formula; symmetry; system; method; result
Ni3GeS4; #5; (100) surface plane, top layer S, then S and 2 Ni, from the bulk band edges; hybrid DFT (HSE06); CBM depth below vacuum 5.02 eV
Cs3AuSi4; #59; -; DFT (r2SCAN); "root-mean-square displacement of Cs along one axis at 298 K 0.188 Å; root-mean-square displacement of Au along one axis at 298 K 0.131 Å; root-mean-square displacement of Si along one axis at 298 K 0.143 Å"